Within r2SCAN meta-GGA, monoclinic ScMg₃Pd₆ (P2₁/m) is found to have an average Bader volume per Sc atom of 10.3 Å^3, an average Bader volume per Mg atom of 5.5 Å^3 and an average Bader volume per Pd atom of 21.9 Å^3.

tetragonal ZrTi₂Ni₄Sb₄ (I4̄2m) was studied in HSE06 + spin-orbit coupling, where its intrinsic carrier density at 600 K equals 3.5e+16 cm^-3 and its intrinsic carrier density at 900 K equals 1.4e+18 cm^-3.

Within r²SCAN with HSE06 band edges, Fe_Mg in olivine-type Mg₂GeS₄ (Wyckoff site 4a, x = 0, y = 0, z = 0) is found to have a number of unpaired electrons per defect of charge +1 of 5, a number of unpaired electrons per defect of charge 0 of 4 and a number of unpaired electrons per defect of charge -1 of 3.

V_K⁰ in monoclinic K₂P₂O₅F₂ (C2/c) (44-atom supercell) was studied in DFT (PBEsol), where its total magnetization of the cell equals 1 μB and its max. atomic spin moment m_s equals 0.084 μB.